HSE06 gives Al2GaP3(010) [Cc, monoclinic] (GaAlP2 termination above Al2P2, from the bulk band edges) a surface EA of 3.76 eV.

r2SCAN predicts that Zn3B2O6(110) [P-1, triclinic] (ZnO termination above ZnO2, from the bulk band edges) has a surface EA of 3.60 eV.

r2SCAN gives OsKF6(11-20) [R-3, rhombohedral] (11.3 Å film) a surface EA of 6.09 eV.

r2SCAN predicts that the (001) surface of Cu10Hg3Zn2Sn5S20 [C2] (ending in half a plane of Hg over S, Cu, S, Sn, S, Cu, S, Hg, S, Cu, S, Sn and S, from the bulk band edges) has a surface EA of 4.89 eV.

r2SCAN gives the (110) surface of ZnSO4 [Pnma] (ending in O over O and O, from the bulk band edges) a surface EA of 3.14 eV.

HSE06 gives RuK2Cl6(100) [C2/m, monoclinic] (Cl termination above K, from the bulk band edges) a surface EA of 5.02 eV.

r2SCAN+U gives the (100) surface of Ag2VO(P2O7) [P21/c] (ending in O (out of AgO) over Ag (out of AgO) and OP, from the bulk band edges) a surface EA of 4.81 eV.

r2SCAN+U gives CrNiO4(010) [Cmcm, orthorhombic] (2 O termination above Cr, from the bulk band edges) a surface EA of 6.63 eV.

r2SCAN+rVV10 gives BaP4Te2(001) [Pnma, orthorhombic] (P termination above P and BaTe, from the bulk band edges) a surface EA of 3.75 eV.

HSE06 gives CoCu2Ba2O2S2(101) [I4/mmm, tetragonal] (half a plane of O termination above Ba, from the bulk band edges) a surface EA of 1.35 eV.

r2SCAN+rVV10 gives the (110) surface of AgInTeS [I212121] (ending in Te over AgIn, from the bulk band edges) a surface EA of 4.85 eV.

HSE06 gives the (010) surface of columbite-type NiV2O6 [Pbcn] (ending in 2 O over 4 O, from the bulk band edges) a surface EA of 5.77 eV.